Calculated properties

In₆P₃AsSb₂ (P3m1, #156) by r2SCAN -> cell volume V (12 atoms) 350.6 Å³
Ag2CdSnTeSe3 (Cm) by r²SCAN+rVV10 -> conventional cell volume 461.8 Å³, number of atoms in the cell 16
MoReO₆ (P4/nmm, #129) by r²SCAN+U -> conventional cell volume (Z = 2) 215.8 Å³
TaRuIrAl (Pmmm) by LDA -> unit cell volume (4 atoms) 57.54 Å³
Ta₂AgCl₁₂ (P1̄, #2) by r²SCAN+D3(BJ)-ATM -> volume of the conventional unit cell (15 atoms) 383.0 Å³
W₇Al (Im3̄m, #229) by r2SCAN -> conventional cell volume 251.4 Å³, number of formula units Z 2
Ba₂TiMoO₆ (Fm3̄m, #225) by MACE-MPA-0 (machine-learned potential) -> unit cell volume 548.5 Å³, number of atoms in the cell 40, volume per atom 13.71 Å³
ordered SnTe₀.₅S₁.₅ (C2, #5) by PBEsol -> conventional cell volume 362.7 Å³, number of atoms in the cell 12
Ge₇S₂Se₅ (C2/m, #12) by PBE -> cell volume V 635.2 Å³, number of formula units Z 2
C₁₈H₁₀Se₂ (P2₁/c, #14) by r²SCAN+D4 -> conventional cell volume (60 atoms) 648.3 Å³
Na₂SnAs₂ (Ibam, #72) by r2SCAN -> volume of the unit cell (Z = 4) 562.9 Å³
ordered Mg₀.₂₅Cd₀.₇₅S₀.₅Se₀.₅ (P3m1, #156) by LDA -> volume of the unit cell 204.5 Å³, number of atoms in the cell 8